DFT results

crystal  method  remark  result
R-3m Sb2Te3(0001) on R-3 CaPdF6(01-12)  r²SCAN+rVV10  -  separation work 0.289 J m-2; shortest film–substrate distance 2.75 angstrom; interfacial dipole shift -1.20 eV
film of Ga2O3 (01-12) [R-3c] on Mg2SiO4 (010) [Pnma]  r²SCAN+rVV10  -  separation work 2.06 J m-2; shortest film–substrate distance 1.82 angstrom; interfacial dipole shift -0.0589 eV
film of Si (100) [Fd-3m] on Tl2PtCl6 (110) [Fm-3m], fit 3  r²SCAN+rVV10  -  separation work 1.05 J m-2; shortest film–substrate distance 2.08 angstrom; interfacial dipole shift -0.373 eV
film of LaRh2 (100) [Fd-3m] on TiAl3 (001) [I4/mmm]  r²SCAN+rVV10  -  separation work 4.16 J m-2; shortest film–substrate distance 2.44 angstrom; contact potential difference V_CPD -0.29 eV
film of YCrO3 (100) [Pnma] on LaAlO3 (110) [Pm-3m]  r²SCAN+rVV10  -  separation work 3.70 J m-2; shortest film–substrate distance 1.88 angstrom; interfacial dipole shift -0.108 eV
film of YSi2 (11-20) [P6/mmm] on BaAgSb (10-10) [P63/mmc]  r²SCAN+rVV10  this method failed a lab check: work of separation  separation work 0.81 J m-2
film of VP (10-10) [P63/mmc] on VB2 (10-12) [P6/mmm]  r²SCAN+rVV10  -  separation work 4.72 J m-2; shortest film–substrate distance 1.94 angstrom; contact potential difference V_CPD 1.08 eV
film of Na2Se (111) [Fm-3m] on TeO3 (0001) [R-3c]  r²SCAN+rVV10  -  separation work 1.75 J m-2; shortest film–substrate distance 1.85 angstrom; interfacial dipole shift -5.45 eV
film of CaWO4 (001) [I41/a] on AlGa3N4 (010) [Cm] [wurtzite (11-20)]  r²SCAN+rVV10  -  separation work 1.88 J m-2; shortest film–substrate distance 1.79 angstrom; interfacial dipole shift 0.35 eV
film of Re (0001) [P63/mmc] on Ru7B3 (0001) [P63mc]  r²SCAN+rVV10  -  separation work 5.56 J m-2; shortest film–substrate distance 2.49 angstrom; contact potential difference V_CPD 0.221 eV
film of PdCoO2 (01-12) [R-3m] on SiC (110) [F-43m]  r²SCAN+rVV10  this method failed a lab check: work of separation  separation work 2.65 J m-2
film of Rb2HgO2 (110) [I4/mmm] on GaP (110) [F-43m]  r²SCAN+rVV10  -  separation work 0.702 J m-2; shortest film–substrate distance 1.89 angstrom; interfacial dipole shift -2.90 eV